Computed values

At the r2SCAN level, monoclinic nickel digermanide (space group C2/m) shows a mean Bader basin volume (Ni) of 12.4 Å³ and a mean Bader basin volume (Ge) of 16.3 Å³.
At the r2SCAN level, orthorhombic GaFe2Y (space group Pmma) shows a mean Bader basin volume (Y) of 16.3 Å³, a mean Bader basin volume (Fe) of 14.4 Å³ and a mean Bader basin volume (Ga) of 23.4 Å³.
At the r2SCAN+rVV10 level, trigonal ZrLiCsCl6 (space group P-31c) shows a mean Bader basin volume (Cs) of 38.7 Å³, a mean Bader basin volume (Li) of 3.6 Å³, a mean Bader basin volume (Zr) of 11.6 Å³ and a mean Bader basin volume (Cl) of 33.1 Å³.
At the r2SCAN+rVV10 level, hexagonal Rb3Se2S (space group P-62m) shows a mean Bader basin volume (Rb) of 30.1 Å³, a mean Bader basin volume (Se) of 42.1 Å³ and a mean Bader basin volume (S) of 36.1 Å³.